## Cs2Li2PaSe4 (C2/m)
r2SCAN+rVV10 results
nearest neighbours (Li–Se): 2.54 Å
nearest neighbours (Pa–Se): 2.86 Å
nearest neighbours (Cs–Se): 3.63 Å

## Cs2ThU3O12 (R-3m)
DFT (r2SCAN) results
electron mass (in the ab plane): 13 m_e